## Al2SbAs (P-4m2), Sb 3d core level, reference: antimony, in space group 166
DFT (r2SCAN) results
E_B measured from E_VBM: 527.17 eV
binding energy shift ΔE_B: -1.03 eV
initial-state CLS: -1.65 eV
screening contribution to the core-level shift: 0.62 eV

## Pt3Sn(111)/rutile-type SnO2(110) interface
r2SCAN+rVV10 with HSE06 band edges results
φ_Bn: 0.20 eV

## rhombohedral Hf6InN (No. 148)
DFT (r2SCAN) results
ΔE_f: -0.55 eV/atom

## Ra5MoN5 (C2/m)
r2SCAN+rVV10 results
bulk modulus K: 32 GPa

## cubic PtSbS (No. 198)
DFT (r2SCAN) results
antimony electric field gradient (V_zz): 29.0 ×10²¹ V/m²
η_Q(Sb): 0.00
magnitude of the Sb quadrupole coupling constant: 381 MHz
max. NQR freq. (Sb): 114 MHz
sulfur electric field gradient (V_zz): 2.13 ×10²¹ V/m²
η_Q(S): 0.00

## orthorhombic Co3PtCu2 (No. 38)
DFT (LDA) results
DOS near E_F (about ±0.2 eV): 1.186 states/eV per atom
DOS spin polarization near E_F: -66.74 %
highest spin moment of any atom: 1.633 μB

## monoclinic ZrO2, O monovacancy paired with a Nb-for-Zr substitution
hybrid DFT (HSE06) results
E_bind ((Nb_Zr-V_O)′′′ from Nb_Zr′ + V_O′ + e⁻, isolated defects minus complex): 0.30 eV

## tetragonal Ag3SbSe4 (No. 121), hole-type charge carriers
r2SCAN + spin-orbit coupling results
remark: The undoped crystal's own electrons and holes change the coefficient by 10 μV/K or more up to 10¹⁹ per cm³ at 300 K, up to 10²⁰ at 600 K and up to 10²⁰ at 900 K, and the second set's often at heavier doping and lower temperature too. Those values, of which some even have their sign reversed, hang on the gap, and on giving electrons and holes the same relaxation time. r2SCAN can close a real gap. HSE06 gives these bands a gap of 0.45 eV
Seebeck coefficient α for a doping density of 1e+18/cm³ at 900 K: -32 uV/K
Seebeck coefficient α for a doping density of 1e+19/cm³ at 900 K: -4 uV/K
Seebeck coefficient α for a doping density of 1e+20/cm³ at 900 K: 197 uV/K
Seebeck coefficient α for a doping density of 1e+21/cm³ at 900 K: 162 uV/K

## PbS(100) on top of NiO(100)
r2SCAN+rVV10 results
work of separation W_sep: 0.967 J m⁻²
closest atomic contact across the interface: 2.62 angstrom
interface dipole barrier: -0.754 eV

## InP, Ga-for-P substitution
hybrid DFT (HSE06) results
remark: Ga_P(+1) can rearrange into a lower defect
metastable (2+/+) double donor level above the valence band: 0.04 eV
metastable (2+/+) double donor level below the conduction band: 1.32 eV

## CaNiRuGe2 (I-4m2)
DFT (LDA) results
ΔE_f: -0.58 eV/atom

## orthorhombic Cs3NbTe4 (No. 62)
hybrid DFT (HSE06) results
calculated direct gap E_g^dir: 2.08 eV
calculated band gap with SOC: 2.00 eV